Computed values

According to HSE06 hybrid DFT, RbPO3 [P21/c] has a calculated band gap of 7.00 eV. According to vdW-DF2, FePtAuCu [#119] has a volume of 16.0 Å³ per atom. At the r2SCAN meta-GGA level, TbVB4 [#55] (remark: metallic, and in good metals electrons carry most of the heat) shows an electronic thermal conductivity by Wiedemann Franz at 300 K (PBEsol) of 17 W/(m K), a bulk over shear modulus of 1.06, a longitudinal sound speed of 8.36 km/s, a transverse sound speed of 5.40 km/s, a mean sound speed of 5.93 km/s, a Debye temperature of 817 K and a minimum lattice thermal conductivity of 2.3 W/(m K). At the DFT (PBEsol) level, a neutral boron interstitial (B_{i}) in Ti3Rh2In3 [#189] (24-atom simulation cell) shows a density of states within about 0.4 eV of the Fermi level of 0.691 states/eV per atom. At the r2SCAN meta-GGA level, Ca4Ni3Ga [#25] shows a nearest neighbours (Ni–Ni) of 2.25 Å, a nearest neighbours (Ni–Ga) of 2.33 Å, a nearest neighbours (Ca–Ni) of 2.85 Å and a nearest neighbours (Ca–Ga) of 3.05 Å. At the DFT (PBE) level, AlB2-type VB2 [#191] shows an isotropic shear modulus of 242 GPa, an isotropic Young's modulus of 566 GPa, an isotropic Poisson's ratio of 0.169, an elastic constant C11 of 682 GPa, an elastic constant C12 of 121 GPa and an elastic constant C13 of 126 GPa. Experiment gives it a Young's modulus of 510 GPa. According to WC, L12 TiCo3 (+2.4% biaxial strain parallel to (110), zero out-of-plane strain) has a density of states within about 0.2 eV of the Fermi level of 1.161 states/eV per atom, a mean Fermi velocity of 2.310 10⁵ m/s, a spin polarisation near the Fermi level of -78.25 % and a largest spin moment on one atom of 1.138 μB. According to r2SCAN meta-GGA, Ru-99 Mossbauer data on SrNiRuGa2 [#119] has an isomer shift against Ru metal (Ru) of -0.37 mm/s, a quadrupole coupling (Ru) of 0.40 mm/s, a field gradient Vzz (Ru) of 5.21 ×10²¹ V/m² and a field gradient's asymmetry (Ru) of 0.00.